First-principles data

At the r2SCAN+rVV10 with HSE06 band edges level, a PtSTe/SnS heterobilayer (remark: this method failed a lab check: barrier for holes) shows a valence band step from PtSTe to SnS of -0.163 eV. According to r2SCAN+rVV10 with HSE06 band edges, an arsenene/GaSe heterobilayer (remark: this method failed a lab check: barrier for holes) has a valence band step from arsenene to GaSe of -0.670 eV. At the r2SCAN+rVV10 with HSE06 band edges level, a MoTeS/HgI<sub>2</sub> heterobilayer (remark: this method failed a lab check: barrier for holes) shows a valence band step from MoTeS to HgI<sub>2</sub> of -0.220 eV. At the r2SCAN+rVV10 with HSE06 band edges level, a CdPSe<sub>3</sub>/HfNI heterobilayer (remark: this method failed a lab check: barrier for holes) shows a valence band step from CdPSe<sub>3</sub> to HfNI of 1.007 eV. At the r2SCAN+rVV10 with HSE06 band edges level, a HfNCl/Bi<sub>2</sub>Te<sub>3</sub> heterobilayer (remark: this method failed a lab check: barrier for holes) shows a valence band step from HfNCl to Bi<sub>2</sub>Te<sub>3</sub> of 1.86 eV. At the r2SCAN+rVV10 with HSE06 band edges level, a CdCl<sub>2</sub>/BiClTe heterobilayer (remark: this method failed a lab check: barrier for holes) shows a valence band step from CdCl<sub>2</sub> to BiClTe of 2.98 eV. According to r2SCAN+rVV10 with HSE06 band edges, a Bi<sub>2</sub>Te<sub>2</sub>S/ZrNCl heterobilayer (remark: this method failed a lab check: barrier for holes) has a valence band step from Bi<sub>2</sub>Te<sub>2</sub>S to ZrNCl of -1.77 eV. According to r2SCAN+rVV10 with HSE06 band edges, a WS<sub>2</sub>/GeI<sub>2</sub> heterobilayer (remark: this method failed a lab check: barrier for holes) has a valence band step from WS<sub>2</sub> to GeI<sub>2</sub> of -0.411 eV.